Simulation summary

* RaAl4S7 [Pmn21]: r2SCAN meta-GGA Ra rms displacement from equilibrium along a, ⟨u_a²⟩^(1/2), at 298 K 0.148 Å, square root of the b-axis mean-square displacement of Ra at 298 K 0.143 Å, square root of the c-axis mean-square displacement (MSD) of Ra at 298 K 0.141 Å, Al rms displacement from equilibrium along a, ⟨u_a²⟩^(1/2), at 298 K 0.096 Å, square root of the b-axis mean-square displacement of Al at 298 K 0.097 Å, square root of the c-axis mean-square displacement (MSD) of Al at 298 K 0.099 Å
* orthorhombic Ba4Mn2O7 [Cmce, no. 64]: r2SCAN+U O rms displacement from equilibrium along a, ⟨u_a²⟩^(1/2), at 298 K 0.085 Å, square root of the b-axis mean-square displacement of O at 298 K 0.095 Å, square root of the c-axis mean-square displacement (MSD) of O at 298 K 0.094 Å
* monoclinic FePSe [P21/c, no. 14]: r2SCAN meta-GGA Se rms displacement from equilibrium along a, ⟨u_a²⟩^(1/2), at 298 K 0.056 Å, square root of the b-axis mean-square displacement of Se at 298 K 0.053 Å, square root of the c-axis mean-square displacement (MSD) of Se at 298 K 0.053 Å
* orthorhombic SrBiO2Cl [Cmcm, no. 63]: r2SCAN meta-GGA O rms displacement from equilibrium along a, ⟨u_a²⟩^(1/2), at 298 K 0.094 Å, square root of the b-axis mean-square displacement of O at 298 K 0.123 Å, square root of the c-axis mean-square displacement (MSD) of O at 298 K 0.089 Å, Cl rms displacement from equilibrium along a, ⟨u_a²⟩^(1/2), at 298 K 0.157 Å, square root of the b-axis mean-square displacement of Cl at 298 K 0.143 Å, square root of the c-axis mean-square displacement (MSD) of Cl at 298 K 0.138 Å
* SrWF6 [P-1]: r2SCAN+U F rms displacement from equilibrium along a, ⟨u_a²⟩^(1/2), at 298 K 0.145 Å, square root of the b-axis mean-square displacement of F at 298 K 0.140 Å, square root of the c-axis mean-square displacement (MSD) of F at 298 K 0.149 Å
* tetragonal Sc5Sb4S [I4/mmm, no. 139]: r2SCAN meta-GGA square root of the c-axis mean-square displacement (MSD) of Sc at 298 K 0.094 Å, rms thermal displacement of Sc atoms normal to the c axis at 298 K 0.129 Å, square root of the c-axis mean-square displacement (MSD) of Sb at 298 K 0.083 Å, rms thermal displacement of Sb atoms normal to the c axis at 298 K 0.081 Å, square root of the c-axis mean-square displacement (MSD) of S at 298 K 0.079 Å, rms thermal displacement of S atoms normal to the c axis at 298 K 0.119 Å
* buetschliite (K2Ca(CO3)2): r2SCAN meta-GGA square root of the c-axis mean-square displacement (MSD) of O at 298 K 0.156 Å, rms thermal displacement of O atoms normal to the c axis at 298 K 0.110 Å
* tetragonal Sr2MnSbO6 [I4/m, no. 87]: r2SCAN+U square root of the c-axis mean-square displacement (MSD) of Sr at 298 K 0.084 Å, rms thermal displacement of Sr atoms normal to the c axis at 298 K 0.079 Å, square root of the c-axis mean-square displacement (MSD) of Mn at 298 K 0.074 Å, rms thermal displacement of Mn atoms normal to the c axis at 298 K 0.053 Å, square root of the c-axis mean-square displacement (MSD) of Sb at 298 K 0.053 Å, rms thermal displacement of Sb atoms normal to the c axis at 298 K 0.052 Å
* NiAlCrO4 [P41]: r2SCAN+U square root of the c-axis mean-square displacement (MSD) of Ni at 298 K 0.064 Å, rms thermal displacement of Ni atoms normal to the c axis at 298 K 0.068 Å, square root of the c-axis mean-square displacement (MSD) of Al at 298 K 0.060 Å, rms thermal displacement of Al atoms normal to the c axis at 298 K 0.061 Å, square root of the c-axis mean-square displacement (MSD) of Cr at 298 K 0.056 Å, rms thermal displacement of Cr atoms normal to the c axis at 298 K 0.057 Å
* tetragonal Cu2HgSiS4 [I-42m, no. 121]: r2SCAN meta-GGA square root of the c-axis mean-square displacement (MSD) of Cu at 298 K 0.132 Å, rms thermal displacement of Cu atoms normal to the c axis at 298 K 0.127 Å, square root of the c-axis mean-square displacement (MSD) of Hg at 298 K 0.152 Å, rms thermal displacement of Hg atoms normal to the c axis at 298 K 0.132 Å, square root of the c-axis mean-square displacement (MSD) of Si at 298 K 0.085 Å, rms thermal displacement of Si atoms normal to the c axis at 298 K 0.084 Å
* tetragonal CuAuIn2Te4 [I-4, no. 82]: r2SCAN+rVV10 square root of the c-axis mean-square displacement (MSD) of Cu at 298 K 0.143 Å, rms thermal displacement of Cu atoms normal to the c axis at 298 K 0.147 Å, square root of the c-axis mean-square displacement (MSD) of Au at 298 K 0.175 Å, rms thermal displacement of Au atoms normal to the c axis at 298 K 0.194 Å, square root of the c-axis mean-square displacement (MSD) of In at 298 K 0.127 Å, rms thermal displacement of In atoms normal to the c axis at 298 K 0.128 Å
* trigonal Ca2Mg(CO3)3 [P31c, no. 159]: r2SCAN meta-GGA square root of the c-axis mean-square displacement (MSD) of O at 298 K 0.130 Å, rms thermal displacement of O atoms normal to the c axis at 298 K 0.104 Å
* RbTbZnTe3 [Cmcm]: r2SCAN+rVV10 Zn rms displacement from equilibrium along a, ⟨u_a²⟩^(1/2), at 298 K 0.128 Å, square root of the b-axis mean-square displacement of Zn at 298 K 0.147 Å, square root of the c-axis mean-square displacement (MSD) of Zn at 298 K 0.121 Å, Te rms displacement from equilibrium along a, ⟨u_a²⟩^(1/2), at 298 K 0.109 Å, square root of the b-axis mean-square displacement of Te at 298 K 0.124 Å, square root of the c-axis mean-square displacement (MSD) of Te at 298 K 0.117 Å
* inverse weberite MnGaF5·2H2O: r2SCAN+U O rms displacement from equilibrium along a, ⟨u_a²⟩^(1/2), at 298 K 0.127 Å, square root of the b-axis mean-square displacement of O at 298 K 0.216 Å, square root of the c-axis mean-square displacement (MSD) of O at 298 K 0.120 Å, H rms displacement from equilibrium along a, ⟨u_a²⟩^(1/2), at 298 K 0.162 Å, square root of the b-axis mean-square displacement of H at 298 K 0.235 Å, square root of the c-axis mean-square displacement (MSD) of H at 298 K 0.177 Å
* LaCoSi [P4/nmm]: r2SCAN+rVV10 square root of the c-axis mean-square displacement (MSD) of La at 298 K 0.085 Å, rms thermal displacement of La atoms normal to the c axis at 298 K 0.077 Å, square root of the c-axis mean-square displacement (MSD) of Co at 298 K 0.093 Å, rms thermal displacement of Co atoms normal to the c axis at 298 K 0.070 Å, square root of the c-axis mean-square displacement (MSD) of Si at 298 K 0.096 Å, rms thermal displacement of Si atoms normal to the c axis at 298 K 0.073 Å
* tetragonal KNaLaNbO5 [P4/nmm, no. 129]: r2SCAN meta-GGA square root of the c-axis mean-square displacement (MSD) of K at 298 K 0.214 Å, rms thermal displacement of K atoms normal to the c axis at 298 K 0.134 Å, square root of the c-axis mean-square displacement (MSD) of Na at 298 K 0.093 Å, rms thermal displacement of Na atoms normal to the c axis at 298 K 0.098 Å, square root of the c-axis mean-square displacement (MSD) of La at 298 K 0.085 Å, rms thermal displacement of La atoms normal to the c axis at 298 K 0.070 Å
* orthorhombic CaAlO(BO3) [Ccc2, no. 37]: r2SCAN meta-GGA B rms displacement from equilibrium along a, ⟨u_a²⟩^(1/2), at 298 K 0.084 Å, square root of the b-axis mean-square displacement of B at 298 K 0.092 Å, square root of the c-axis mean-square displacement (MSD) of B at 298 K 0.089 Å, O rms displacement from equilibrium along a, ⟨u_a²⟩^(1/2), at 298 K 0.103 Å, square root of the b-axis mean-square displacement of O at 298 K 0.108 Å, square root of the c-axis mean-square displacement (MSD) of O at 298 K 0.093 Å
* Na2HPO3·5H2O [Pmn21]: r2SCAN+rVV10 Na rms displacement from equilibrium along a, ⟨u_a²⟩^(1/2), at 298 K 0.147 Å, square root of the b-axis mean-square displacement of Na at 298 K 0.143 Å, square root of the c-axis mean-square displacement (MSD) of Na at 298 K 0.163 Å, H rms displacement from equilibrium along a, ⟨u_a²⟩^(1/2), at 298 K 0.198 Å, square root of the b-axis mean-square displacement of H at 298 K 0.179 Å, square root of the c-axis mean-square displacement (MSD) of H at 298 K 0.185 Å
* orthorhombic BaTm2ZnO5 [Pnma, no. 62]: r2SCAN meta-GGA Ba rms displacement from equilibrium along a, ⟨u_a²⟩^(1/2), at 298 K 0.079 Å, square root of the b-axis mean-square displacement of Ba at 298 K 0.076 Å, square root of the c-axis mean-square displacement (MSD) of Ba at 298 K 0.087 Å, Tm rms displacement from equilibrium along a, ⟨u_a²⟩^(1/2), at 298 K 0.059 Å, square root of the b-axis mean-square displacement of Tm at 298 K 0.062 Å, square root of the c-axis mean-square displacement (MSD) of Tm at 298 K 0.061 Å
* HfVO4 [P2/c]: r2SCAN+U O rms displacement from equilibrium along a, ⟨u_a²⟩^(1/2), at 298 K 0.068 Å, square root of the b-axis mean-square displacement of O at 298 K 0.068 Å, square root of the c-axis mean-square displacement (MSD) of O at 298 K 0.069 Å
* trigonal YGaIrO6 [P-31c, no. 163]: r2SCAN meta-GGA square root of the c-axis mean-square displacement (MSD) of Y at 298 K 0.064 Å, rms thermal displacement of Y atoms normal to the c axis at 298 K 0.077 Å, square root of the c-axis mean-square displacement (MSD) of Ga at 298 K 0.082 Å, rms thermal displacement of Ga atoms normal to the c axis at 298 K 0.063 Å, square root of the c-axis mean-square displacement (MSD) of Ir at 298 K 0.065 Å, rms thermal displacement of Ir atoms normal to the c axis at 298 K 0.053 Å
* triclinic Y2SiO4(CO3) [P-1, no. 2]: r2SCAN meta-GGA C rms displacement from equilibrium along a, ⟨u_a²⟩^(1/2), at 298 K 0.070 Å, square root of the b-axis mean-square displacement of C at 298 K 0.070 Å, square root of the c-axis mean-square displacement (MSD) of C at 298 K 0.072 Å, O rms displacement from equilibrium along a, ⟨u_a²⟩^(1/2), at 298 K 0.080 Å, square root of the b-axis mean-square displacement of O at 298 K 0.085 Å, square root of the c-axis mean-square displacement (MSD) of O at 298 K 0.086 Å
* monoclinic NaDyNiWO6 [P21, no. 4]: r2SCAN+U O rms displacement from equilibrium along a, ⟨u_a²⟩^(1/2), at 298 K 0.079 Å, square root of the b-axis mean-square displacement of O at 298 K 0.079 Å, square root of the c-axis mean-square displacement (MSD) of O at 298 K 0.079 Å
* monoclinic RuSi [C2/m, no. 12]: r2SCAN meta-GGA Ru rms displacement from equilibrium along a, ⟨u_a²⟩^(1/2), at 298 K 0.060 Å, square root of the b-axis mean-square displacement of Ru at 298 K 0.053 Å, square root of the c-axis mean-square displacement (MSD) of Ru at 298 K 0.059 Å, Si rms displacement from equilibrium along a, ⟨u_a²⟩^(1/2), at 298 K 0.062 Å, square root of the b-axis mean-square displacement of Si at 298 K 0.070 Å, square root of the c-axis mean-square displacement (MSD) of Si at 298 K 0.066 Å